DFT results

Calculations on Mg2GeO4 (Fd-3m) with LDA yield a unit cell volume (56 atoms) of 554.4 Å³ and a volume per atom of 9.900 Å³. Calculations on SnTe3 (C2/m) with r2SCAN+rVV10 yield a volume of the conventional unit cell (Z = 2) of 262.4 Å³ and a volume per atom of 32.80 Å³.